Simulation summary

* CaCoNi2Ga4 (space group R-3m), +0.75% biaxial strain in the (10-10) plane: PBEsol DOS within ~0.2 eV of EF 0.539 states/eV per atom, energy difference ΔE with respect to the unstrained lattice 0.519 meV atom⁻¹, average of the two in-plane principal stresses (tension taken as positive) 0.958 GPa
* monoclinic SrAg2SiSe2S2 (space group C2), p-type carriers: r2SCAN+SOC (remark: The undoped crystal's own electrons and holes change the coefficient by 10 μV/K or more up to 10¹⁸ per cm³ at 900 K, and the second set's often at heavier doping and lower temperature too. Those values hang on the gap, and on giving electrons and holes the same relaxation time. r2SCAN usually makes a gap too narrow. HSE06 gives these bands a gap of 1.35 eV) highest power factor normalised by the relaxation time at 300 K 2.8 ×10¹⁰ W/(m K² s), highest power factor normalised by the relaxation time at 600 K 7.7 ×10¹⁰ W/(m K² s), highest power factor normalised by the relaxation time at 900 K 14 ×10¹⁰ W/(m K² s)